Computed values

HSE06+D3 predicts that trigonal Bi₂STeBr₂ (#156) (lattice parameters set to Bi₂STeCl₂ values) has a mean nearest-neighbour distance of 2.915 angstrom and a ⟨dNN⟩ (Br site, 3-fold coordination) of 3.047 angstrom.
r2SCAN gives rhombohedral In₃Al₄Sb₇ (#160) a ΔHf of -0.24 eV per atom.
r2SCAN predicts that cubic Co₂TiGa (#225) has an unscreened free-carrier plasma energy ħω_p of 3.79 eV, a lowest plasmon energy of 16.34 eV, a total solar absorptance of an opaque surface of 49 %, a visible transmittance T_vis at a film thickness of 10 nm of 19 % and an absorptive part ε2 of the interband dielectric function averaged from 800 to 2500 nm of 13.
HSE06 predicts that monoclinic Ag₂MgP₂S₆ (#15) has a calculated monolayer energy gap of 3.70 eV.
r2SCAN gives tetragonal Ag₄Si (#114) an Ag 4d projected DOS at the Fermi level (states/eV per Ag atom) of 0.021 and a Si 3p projected DOS at the Fermi level (states/eV per Si atom) of 0.20.
r2SCAN gives triclinic Ca₄TaN₄ (#2) (calculated at 600 K) a κph ∥ a of 2.7 W/mK, a κL along b of 2.6 W/mK and a LTC along the c-axis of 2.4 W/mK.
r²SCAN+U gives rhombohedral BiIn₂CrO₆ (#146) an electron density-of-states effective mass of 2.6 m_e, a conduction band effective density of states Nc at 300 K of 1.1e+20 cm^-3, a separation between the lowest conduction band and the next one of the same spin of 0.33 eV, a mh* of 5.8 m_e, a mh* (DOS) of 5.3 m_e and a NV (300 K) of 3.1e+20 cm^-3.
r2SCAN predicts that Sr3GaRhO6 (R-3c) (at 300 K) has a κph ∥ a of 2.8 W/mK, a κL along b of 2.8 W/mK and a LTC along the c-axis of 4.4 W/mK.
r²SCAN+rVV10 with HSE06 band edges gives a vanadium atom occupying a W lattice site in 2H-WTe₂ (optimal growth conditions for forming the defect) an E_form (EF at midgap) of 0.49 eV.
r2SCAN predicts that tetragonal YScCuAg (#99) has an EFG Vzz (Cu) of -0.39 ×10²¹ V/m², a (Vxx − Vyy)/Vzz at the Cu site of 0.00, a magnitude of the Cu quadrupole coupling constant of 2.06 MHz, a highest NQR transition frequency for Cu of 1.03 MHz, an EFG Vzz (Ag) of -4.04 ×10²¹ V/m² and a (Vxx − Vyy)/Vzz at the Ag site of 0.00.
PBEsol, with the gap widened to HSE06's predicts that CdGeO₃ ilmenite (#148) has an optical dielectric constant ε∞ with the gap opened to match HSE06 of 4.2 and a total (electronic + ionic) dielectric constant with the gap shifted to that of HSE06 of 14.2.
r²SCAN + SOC predicts that monoclinic NaAuSe₂ (#14) (remark: The undoped crystal's own electrons and holes change the coefficient by 10 μV/K or more up to 10¹⁹ per cm³ at 900 K, and the second set's often at heavier doping and lower temperature too. Those values hang on the gap, and on giving electrons and holes the same relaxation time. r2SCAN usually makes a gap too narrow. HSE06 gives these bands a gap of 1.56 eV) has a ratio of electrical conductivity to relaxation time at 600 K without doping of 0.00030 ×10¹⁸ per Ω m s and a ratio of electrical conductivity to relaxation time at 900 K without doping of 0.018 ×10¹⁸ per Ω m s.
r2SCAN gives orthorhombic SrAg₂Au (#63) a maximum ρλ over the transport axes of 32.7 ×10⁻¹⁶ Ω m².
r2SCAN gives hexagonal GdTaB₄ (#191) (remark: the magnetic order is undecided) a largest atomic magnetic moment of 7.00 μ_B, a magnetisation μ0M of 0.00 T, an absolute spin polarisation at the Fermi level of 0.00 % and an energy advantage of parallel spin alignment over the best alternative arrangement of -3 meV per magnetic atom.
r²SCAN+rVV10 predicts that tetragonal PdHg(111) on top of cubic ErNiSb(110) has a shortest interatomic distance across the interface of 2.57 angstrom and an interface dipole of 0.82 eV.
r2SCAN predicts that tetragonal La₂Zn₄Al₃Sn (#115) has a bulk modulus B of 74 GPa.
r²SCAN+rVV10 predicts that trigonal PtTeS (#156) has an ε2^inter(3 eV) of 15 and an ε2^inter(5 eV) of 6.8.
r2SCAN gives orthorhombic Ti₂GeSi₃ (#59) (calculated at 300 K) a median vg of heat-carrying phonons along the direction of lowest κ of 3.2 km/s and a median phonon scattering time for heat-carrying modes in the direction of poorest heat conduction of 23 ps.
r2SCAN gives a neutral Nb monovacancy in rhombohedral CaB₂NbO₆ (#148) (relative to the pure elements, supercell of 40 atoms) a ΔEf of 5.36 eV.
r2SCAN gives hexagonal MoOs₃ (#194) an abs. cross section per particle volume (small sphere in water, 400–700 nm) of 6.9 μm²/μm³ and an abs. cross section per particle volume (small sphere in water, 700–1350 nm) of 4.4 μm²/μm³.
r2SCAN predicts that tetragonal BaBi₃O₄SeBr (#129) has a ΔHf of -1.55 eV per atom.
r2SCAN gives tetragonal LaRu₂Sn₂ (#139) a calculated Eg of 0.00 eV.
PBEsol predicts that Sc2InN3 (P-3m1) (at 2 GPa) has a min. optical phonon freq. at Γ (imag. as negative) of 123.1 cm⁻¹, an isotropic average of the lattice thermal conductivity tensor at 300 K of 13.68 W/mK, a phonon thermal conductivity perpendicular to the c-axis at 300 K of 15.33 W/mK, a lattice thermal conductivity in the c direction at 300 K of 10.38 W/mK and an orientation-averaged phonon thermal conductivity at 300 K for isotopically pure material of 13.69 W/mK.
r2SCAN gives trigonal Mg₂SiO₄ (#164) (-2.4% uniaxial deformation along [1-100]) a total (electronic + ionic) dielectric constant of 7.4. In the lab, unstrained Mg2SiO4 (Pnma) shows a static permittivity of 6.22.
HSE06 predicts that triclinic Ba₂Cu₂Cd₂Te₅ (#1) (under 0.5 GPa) has a length of lattice vector a of 7.846 angstrom, a b-axis lattice constant of 9.175 angstrom, a lattice parameter c of 11.03 angstrom, a density ρ of 6.019 g cm⁻³, a mean nearest-neighbour distance of 2.812 angstrom and a shortest Cd–neighbor distance in the first coordination shell of 2.771 angstrom.
HISS+SOC gives orthorhombic Sc₄GaAs₅ (#44) a calculated Eg of 2.09 eV.
r2SCAN predicts that monoclinic Ca₂RhF₈ (#12) has a VBM offset between the two spin channels of 0.28 eV and an opposite-spin conduction band edge above the CBM of 1.90 eV.
r²SCAN+rVV10 gives orthorhombic BaLaAuTe₃ (#63) a C11 of 79.3 GPa, a C12 of 31.0 GPa, a C13 of 17.0 GPa, a C22 of 53.4 GPa, a C23 of 26.8 GPa and a C33 of 70.3 GPa.
r2SCAN predicts that Mg3RuO6 (R-3) has a maximum ρλ over the transport axes of 52.5 ×10⁻¹⁶ Ω m² and a spin polarization of the current of 100 %.
HSE06 predicts that the (10-10) facet of hexagonal BaSr₂Y₆O₁₂ (#174) (terminated by 2 O, with BaY₂ beneath, from the bulk band edges) has a surface ionization potential (IP) of 6.93 eV.
phonons at Γ and the response to a field (r²SCAN+rVV10) predicts that Sn2P2Se6 (R-3) (temperature: 600, bands: hse06, carriers: holes, doping: 19) has an AMSET input static dielectric constant ε0 of 26.3 and an effective polar phonon energy of 17 meV.
HSE06 predicts that monoclinic CsKI₂O₆ (#6) ((001) plane strained biaxially by +0.75%) has a distance from potassium to the furthest atom in its first coordination sphere of 3.721 angstrom and an ε⊥ (normal to the (001) plane) of -0.397 %.